Computed values

InAg4Mg5 [P4/mmm, No. 123]; DFT (r2SCAN); density of states at the Fermi level: 0.29 per eV per atom
Al2Ga2Hf3 [Immm, No. 71]; DFT (r2SCAN); density of states at the Fermi level: 0.28 per eV per atom
Pd4Rh2La2B [P4/mmm, No. 123]; DFT (r2SCAN); density of states at the Fermi level: 0.19 per eV per atom
ordered CaMgGe0.5Si0.5 [P-6m2, No. 187]; DFT (r2SCAN); density of states at the Fermi level: 0.10 per eV per atom
Ta2NbRuPt2 [Pmma]; DFT (r2SCAN); density of states at the Fermi level: 0.68 per eV per atom
Cu4Y2P5 [I4/mmm, No. 139]; DFT (r2SCAN); density of states at the Fermi level: 0.25 per eV per atom
GaAuSc [P-62m, No. 189]; DFT (r2SCAN); density of states at the Fermi level: 0.22 per eV per atom
ZnRu2P [Cmcm, No. 63]; DFT (r2SCAN); density of states at the Fermi level: 0.44 per eV per atom
Fe5TbP3 [Pnma, No. 62]; DFT (r2SCAN); density of states at the Fermi level: 0.46 per eV per atom
InMgGd [P-62m, No. 189]; DFT (r2SCAN); density of states at the Fermi level: 0.15 per eV per atom
Pd5Sr2Sb3 [Ibam, No. 72]; DFT (r2SCAN); density of states at the Fermi level: 0.57 per eV per atom
Co2TaMg [Fm-3m, No. 225]; DFT (r2SCAN); density of states at the Fermi level: 0.28 per eV per atom
CuSc6C4 [Cmcm, No. 63]; DFT (r2SCAN); density of states at the Fermi level: 0.28 per eV per atom
La6As5 [C2/m, No. 12]; r2SCAN+rVV10; density of states at the Fermi level: 0.47 per eV per atom
Sn2SrBa2Sb4 [C2/m, No. 12]; r2SCAN+rVV10; density of states at the Fermi level: 0.30 per eV per atom
Ga3Zn3CuPd2 [P-62m, No. 189]; DFT (r2SCAN); density of states at the Fermi level: 0.23 per eV per atom
Ba7SrPt3 [Cm]; r2SCAN+rVV10; density of states at the Fermi level: 0.57 per eV per atom
Ni2VS3 [P21/m]; r2SCAN+rVV10; density of states at the Fermi level: 0.46 per eV per atom
LaYCo [P21/m]; DFT (r2SCAN); density of states at the Fermi level: 1.07 per eV per atom
Zn3Co3Mn2 [Pmmm, No. 47]; DFT (r2SCAN); density of states at the Fermi level: 0.29 per eV per atom
BaCr5S8 [C2/m]; DFT (r2SCAN); density of states at the Fermi level: 0.55 per eV per atom
Al2Pd4YLa [P-6m2, No. 187]; DFT (r2SCAN); density of states at the Fermi level: 0.46 per eV per atom
Au3Fe [P4/mmm, No. 123]; DFT (r2SCAN); density of states at the Fermi level: 0.47 per eV per atom
Tl2GeTe5 [P4/mbm, No. 127]; r2SCAN+rVV10; density of states at the Fermi level: 0.029 per eV per atom
Ag2PtSc8 [C2/m, No. 12]; DFT (r2SCAN); density of states at the Fermi level: 0.45 per eV per atom
Ni2Ca3Ge4 [C2/m, No. 12]; DFT (r2SCAN); density of states at the Fermi level: 0.48 per eV per atom
Mg2MoRh5B2 [P4/mbm]; DFT (r2SCAN); density of states at the Fermi level: 0.34 per eV per atom
TaNiB2 [Pnma]; DFT (r2SCAN); density of states at the Fermi level: 0.21 per eV per atom
W2Ce2N5H [Amm2, No. 38]; DFT (r2SCAN); density of states at the Fermi level: 0.62 per eV per atom
Bi2Ti7 [P-62m, No. 189]; DFT (r2SCAN); density of states at the Fermi level: 0.76 per eV per atom
Mg2TiRh2 [Cmmm]; DFT (r2SCAN); density of states at the Fermi level: 0.32 per eV per atom
FeTaSi [Pnma, No. 62]; DFT (r2SCAN); density of states at the Fermi level: 0.57 per eV per atom